compound, space group, theory, result
rhombohedral Ca2 O6 Ta1 Ti1, R3, DFT (r2SCAN), "cell volume (hexagonal axes, Z = 3) 356.6 Å³; volume per atom 11.89 Å³"
tetragonal Ca1 Cu1 F4, I4/mcm, r²SCAN+rVV10, unit cell volume 294.7 Å³; number of formula units Z 4
tetragonal As2 Mn5 Pt1, P4mm, r²SCAN+rVV10, unit cell volume (Z = 1) 117.3 Å³; volume per atom 14.66 Å³
rhombohedral CmSbBr6, R3, r²SCAN+rVV10, volume of the unit cell (hexagonal axes) 834.0 Å³; number of atoms in the cell 24; volume per atom 34.75 Å³
orthorhombic Ag1 Bi2 In1, Immm, DFT (PBE), cell volume V (Z = 2) 229.9 Å³; volume per atom 28.73 Å³
2H graphite (carbon), -, DFT (LDA), unit cell volume 34.16 Å³; number of atoms in the cell 4; volume per atom 8.540 Å³
Pd2HfO6, Pc, DFT (r2SCAN), cell volume (Z = 8) 775.4 Å³
BeSe, P63/mmc, DFT (PBEsol), cell volume V (4 atoms) 58.04 Å³
monoclinic Ge1 Pt2 Si1, P2_1/m, PET-OMat-S (machine-learned potential), volume of the unit cell 128.8 Å³; number of formula units Z 2
monoclinic Al2 As2 Ga2 P1 Sb1, P2, GFN1-xTB (tight binding), unit-cell volume 188.3 Å³; number of formula units Z 1
orthorhombic Cd5 Se3 Te2, Imm2, bond-order (force field), volume of the conventional unit cell 598.8 Å³; number of formula units Z 2
monoclinic As1 O1 Ta1, P2_1/c, DFT (r2SCAN), unit cell volume 185.4 Å³; number of formula units Z 4
Ti4CrPt3, P4/mmm, PET-OMat-S (machine-learned potential), cell volume 121.7 Å³; number of atoms in the cell 8
rhombohedral C2 Hf1 Nb1, R-3m, DFT (r2SCAN), "conventional cell volume (hexagonal axes, Z = 3) 141.7 Å³"
LiZnN, F-43m, hybrid DFT (HSE06), unit cell volume (Z = 4) 115.3 Å³; volume per atom 9.610 Å³
hcp magnesium, P6_3/mmc, MEAM (force field), volume of the conventional unit cell (2 atoms) 46.35 Å³; volume per atom 23.17 Å³